formula & symmetry & theory & remark & direct absorption edge (α = 1 μm⁻¹) [eV] & calculated E$_{onset}$ − E$_{g}$ [eV] & direct absorption edge (α = 10 μm⁻¹) [eV] & α$_{direct}$ at λ = 589 nm [per μm] & η$_{max}$ of an ideal 0.5 μm thick solar cell (direct transitions only) [%] \\
\hline
tetragonal LiFeSe$_{2}$O$_{6}$ & I$\bar{4}$2d & r2SCAN+U shifted to the HSE06 gap & - & 3.90 & 0.02 & 3.98 & 0.00 & 0.1 \\
C30H22Fe2N4O4 & P-1 & r2SCAN+rVV10 shifted to the HSE06 gap & - & 4.76 & 0.02 & 5.91 & 0.00 & 0.0 \\
monoclinic PbSiH$_{2}$F$_{8}$ & C2/m & r2SCAN+rVV10 shifted to the HSE06 gap & - & 6.57 & 0.18 & 6.99 & 0.00 & 0.0 \\
monoclinic PuBi$_{2}$K$_{3}$S$_{6}$ & C2/m & r2SCAN+rVV10 shifted to the HSE06 gap & - & 3.63 & 0.91 & 4.39 & 0.00 & 1.0 \\
monoclinic ScLaRb$_{2}$S$_{4}$ & P2/m & r2SCAN+rVV10 shifted to the HSE06 gap & - & 3.28 & 0.31 & 3.62 & 0.00 & 2.2 \\
monoclinic MgCuF$_{5}$ & C2/c & r2SCAN shifted to the HSE06 gap & - & 3.64 & 0.09 & 3.98 & 0.00 & 0.7 \\
K3Cu2HP4O14 & P-1 & r2SCAN shifted to the HSE06 gap & - & 4.45 & 0.04 & 4.75 & 0.00 & 0.0 \\
monoclinic lithium metazirconate & C2/c & r2SCAN shifted to the HSE06 gap & - & 6.03 & 0.50 & 6.38 & 0.00 & 0.0 \\
triclinic C$_{3}$H$_{6}$N$_{8}$ & P$\bar{1}$ & r2SCAN+rVV10 shifted to the HSE06 gap & - & 5.31 & 0.04 & 5.36 & 0.00 & 0.0 \\
orthorhombic KGeON & Pca2$_{1}$ & r2SCAN shifted to the HSE06 gap & - & 4.75 & 0.27 & 5.47 & 0.00 & 0.0 \\
Na4CdH6 & Cc & r2SCAN shifted to the HSE06 gap & - & 5.34 & 0.20 & 5.50 & 0.00 & 0.0 \\
triclinic C$_{12}$H$_{16}$Cd$_{5}$Cl$_{2}$N$_{28}$O$_{2}$ & P$\bar{1}$ & r2SCAN+rVV10 shifted to the HSE06 gap & - & 4.69 & 0.12 & 5.75 & 0.00 & 0.0 \\
triclinic C$_{14}$H$_{15}$NO$_{4}$ & P$\bar{1}$ & r2SCAN+rVV10 shifted to the HSE06 gap & - & 3.19 & 0.13 & 3.24 & 0.00 & 2.1 \\
monoclinic SnCl$_{2}$·2H$_{2}$O & P2$_{1}$/c & r2SCAN+rVV10 shifted to the HSE06 gap & - & 4.87 & 0.10 & 4.88 & 0.00 & 0.0 \\
monazite samarium orthophosphate & - & r2SCAN shifted to the HSE06 gap & 4f levels left out & 7.82 & 0.23 & 8.09 & 0.00 & 0.0 \\
TiGeO4 & Cmmm & r2SCAN shifted to the HSE06 gap & - & 3.60 & 0.70 & 4.72 & 0.00 & 1.2 \\